At the HSE level, NdOCl in P4/nmm shows a unit cell volume of 111.7 Å³ and a number of atoms in the cell of 6.

At the GGA-PBEsol level, Al₃YIn₂N₆ in Cm, #8 shows a volume of the conventional unit cell of 314.8 Å³ and a number of formula units Z of 2.

According to HSE, chalcopyrite AIS has a volume of the conventional unit cell of 396.9 Å³ and a number of formula units Z of 4.

According to r²SCAN+rVV10, Bi₂SrO₆ in P3̄1m, #162 has a conventional cell volume of 142.0 Å³, a number of formula units Z of 1 and a volume per atom of 15.78 Å³.

According to r²SCAN+D3(BJ), monteponite (cadmium(II) oxide) has a cell volume of 104.3 Å³ and a number of atoms in the cell of 8.

At the r²SCAN level, Ga₂Pt₈Sb in C2/m, #12 shows a cell volume V of 351.3 Å³ and a number of atoms in the cell of 22.

At the PET-OMat-S+D3(BJ) (machine-learned potential) level, PS₂ in C2/m, #12 shows a unit cell volume (12 atoms) of 222.9 Å³.

According to r²SCAN, AlV₃ in Pm3̄n, #223 has a cell volume V (8 atoms) of 109.4 Å³.

According to PET-OMat-S (machine-learned potential), Sn₂AuNi₉ in P4/mmm, #123 has a cell volume V of 153.4 Å³ and a number of atoms in the cell of 12.

At the SevenNet-0 (machine-learned potential) level, Zn₂Ca₂PS₂Cl in Imm2, #44 shows a cell volume of 362.2 Å³ and a number of atoms in the cell of 16.

According to LDA, NiCdS₂ in Fd3̄m, #227 has a unit cell volume of 984.3 Å³ and a number of atoms in the cell of 64.

At the r²SCAN level, NbTa7Mo in Imm2 shows a unit cell volume of 319.0 Å³, a number of atoms in the cell of 18 and a volume per atom of 17.72 Å³.

At the GGA-PBEsol level, ordered Ga₀.₂Al₀.₈P₀.₄As₀.₆ in I4̄m2, #119 shows a unit cell volume (20 atoms) of 435.9 Å³.

According to r²SCAN, BiPd₆Gd in Fm3̄m, #225 has a unit cell volume (Z = 4) of 552.3 Å³.

At the r²SCAN level, Ta₂ON₂ in Pnma, #62 shows a cell volume V of 200.0 Å³ and a number of atoms in the cell of 20.

At the r²SCAN level, Al₄CuNiCo₂ in Amm2, #38 shows a cell volume of 188.4 Å³, a number of atoms in the cell of 16 and a volume per atom of 11.78 Å³.

At the r²SCAN+U level, MnTlF₆ in P1̄, #2 shows a cell volume V of 111.4 Å³ and a number of atoms in the cell of 8.

At the r²SCAN level, BaBe2As2 in I4/mmm shows a volume of the conventional unit cell of 198.1 Å³, a number of atoms in the cell of 10 and a volume per atom of 19.81 Å³.

At the GGA-PBEsol level, InAlSb2 in F-43m shows a unit-cell volume of 2040 Å³ and a number of formula units Z of 16.

According to GGA-PBEsol, Sn₂CaSrO₆ in Pmc2₁, #26 has a unit cell volume of 256.3 Å³ and a number of formula units Z of 2.

According to r²SCAN, La3Ni2Si3 in Cmcm has a unit cell volume of 701.1 Å³, a number of atoms in the cell of 32 and a volume per atom of 21.91 Å³.

At the GGA-PBEsol level, ordered Sc₂In₀.₅Ga₀.₅ in Amm2, #38 shows a cell volume V of 252.8 Å³, a number of atoms in the cell of 12 and a volume per atom of 21.06 Å³.

According to r²SCAN, K2LiBF6 in Fm-3m has a conventional cell volume (Z = 4) of 434.8 Å³ and a volume per atom of 10.87 Å³.

At the PET-OMat-S+D3(BJ) (machine-learned potential) level, La₂TeSeS in P2/m, #10 shows a unit cell volume (Z = 2) of 324.4 Å³.